Compound, Symmetry, Method, Result
TiCu, P-6m2, LDA, conventional cell volume (2 atoms) 26.36 Å³
EuRhO₃, "Pnma, No. 62", r2SCAN, conventional cell volume (Z = 4) 237.2 Å³; volume per atom 11.86 Å³
Ta₃B₂Si, "P-3m1, No. 164", LDA, conventional cell volume 79.41 Å³; number of formula units Z 1
SnGe, "P2₁/m, No. 11", PET-OMAD-S (machine-learned potential), conventional cell volume 341.9 Å³; number of atoms in the cell 12
2H-SnS₂, -, PET-MAD-S 1.6+D3(BJ) (machine-learned potential), conventional cell volume 68.67 Å³; number of formula units Z 1; volume per atom 22.89 Å³
Eu2Cu2SiGe, P-6m2, r2SCAN, conventional cell volume 127.3 Å³; number of formula units Z 1
LiMg, "P-6m2, No. 187", PBEsol, conventional cell volume 42.20 Å³; number of formula units Z 1
B2 TiRu, -, r2SCAN+SOC, conventional cell volume (Z = 1) 28.84 Å³
K₂PtBr₄, "P4/mmm, No. 123", PBEsol, conventional cell volume 232.0 Å³; number of formula units Z 1
Cd₂SnZnO₄, "Pm, No. 6", PBE+D3(BJ), conventional cell volume 120.6 Å³; number of atoms in the cell 8
CaSnN₂, "R-3m, No. 166", r2SCAN, "conventional cell volume (hexagonal axes, Z = 3) 157.6 Å³"
Ca₂LaSbO₆, "P2₁/c, No. 14", r2SCAN, conventional cell volume (20 atoms) 280.0 Å³